Crystal & Symmetry & Theory & Total spin magnetic moment with spin-orbit coupling [μB per formula unit] \\
\hline
Th-Au-Ga compound Th$_2$Au$_3$Ga & Pmm2 & r2SCAN & 0.43 \\
Ba3Sr3Ag2Au & P-62m & r2SCAN & 1.05 \\